DFT results

monoclinic CsHfLuO₄ in P2/c; r²SCAN; unit-cell volume 268.8 Å³; number of atoms in the cell 14; volume per atom 19.20 Å³
hexagonal O₈Pa₃ in P6̄2m; r²SCAN; unit-cell volume 173.4 Å³; number of formula units Z 1
tetragonal CdGeN₂ in P4₁2₁2; r²SCAN+rVV10; unit-cell volume 213.8 Å³; number of formula units Z 4
Ga3Al2N3Sb2 in R3m; HISS; unit-cell volume (hexagonal axes, 30 atoms) 502.3 Å³
cubic Co₆H₂MnZn in Fm3̄m; PBE; unit-cell volume (40 atoms) 374.0 Å³
tetragonal GaH₅Na₂ in P4/mmm; LDA; unit-cell volume 91.16 Å³; number of atoms in the cell 8
tetragonal Ag₂S₄TiZn in I4̄; r²SCAN; unit-cell volume 348.8 Å³; number of formula units Z 2; volume per atom 21.80 Å³
orthorhombic Co₂LiZr₂ in Immm; PBEsol; unit-cell volume 151.9 Å³; number of atoms in the cell 10; volume per atom 15.20 Å³